First-principles data

Ba3Ir4Hg4 in I-43m by r2SCAN meta-GGA -> total magnetic moment 0.00 μB per formula unit
MnAu5 in Pmmn by r2SCAN meta-GGA -> total spin moment 0.00 μB per formula unit
HfSnO4 in P2/c, #13 by HSE06 hybrid DFT -> total spin moment 0.00 μB per formula unit
FeCrVO7 in C2/m, #12 by r²SCAN+U (remark: the magnetic order is undecided) -> net moment 0.00 μB/formula unit
double perovskite La2MgTiO6 by r²SCANh -> total spin moment 0.00 μB per formula unit
RhIr2 in P-3m1 by r2SCAN meta-GGA -> total magnetic moment 0.00 μB/formula unit
Hf2MoC3 in P-3m1, #164 by DFT-LDA -> net moment 0.00 μB/formula unit
L12 Fe3Ge by DFT-LDA -> magnetic moment 6.10 μB per formula unit
CaAlSnN3 in Pmn21 by HSE06 hybrid DFT -> net moment per formula unit 0.00 μB
Fe4ZnGa in C2/m by r2SCAN meta-GGA -> total spin moment per formula unit 9.63 μB
NaBeBO3 in Cc, #9 by r²SCAN+rVV10 -> net moment per formula unit 0.00 μB
Na5Co2Al3O10 in C2/m, #12 by r²SCAN+rVV10 -> net moment per formula unit 0.00 μB
AcS in P63/mmc, #194 by r²SCAN+rVV10 -> net magnetic moment 0.00 μB/formula unit
Li3AgCr2O8 in C2/m, #12 by r2SCAN meta-GGA -> total magnetic moment 0.00 μB per formula unit
CeHf7O16 in P-42m, #111 by r2SCAN meta-GGA -> total spin moment per formula unit 0.00 μB
Pd3C2 in C2/m, #12 by r2SCAN meta-GGA (remark: the magnetic order is undecided) -> total spin moment 0.44 μB/formula unit
AgMnVSe4 in Imma, #74 by r²SCAN+U -> total spin moment per formula unit 5.06 μB
Y4Fe3B6 in R-3m, #166 by DFT (PBE) (remark: another spin order may be lower) -> total magnetic moment 2.12 μB/formula unit
Er3Co2Ge3 in Cmcm, #63 by r2SCAN meta-GGA (remark: 4f moments left out) -> total spin moment 0.00 μB per formula unit
Ba3Mn(CN)3 in P63/m, #176 by DFT (PBE) -> total spin moment 0.00 μB per formula unit
ZrGe2O6 in Pbcn, #60 by DFT-LDA -> magnetic moment per formula unit 0.00 μB
SrAg5Bi3 in P1 by r2SCAN meta-GGA -> net moment per formula unit 0.00 μB
Ba3Y2F12 in P4/mbm, #127 by r2SCAN meta-GGA -> net moment per formula unit 0.00 μB
Mn16Rh15GaSi16 in Cm by DFT (PBEsol) -> M_tot per f.u. 50.43 Bohr magnetons